formula & space group & method & result \\
\hline
ScIrAl$_2$ & Cmcm, No. 63 & DFT-r2SCAN & unit cell volume (Z = 4) 275.7 Å³ \\
BaPbHf$_2$O$_6$ & P4/mmm, No. 123 & SevenNet-0 (machine-learned potential) & unit cell volume (10 atoms) 146.0 Å³ \\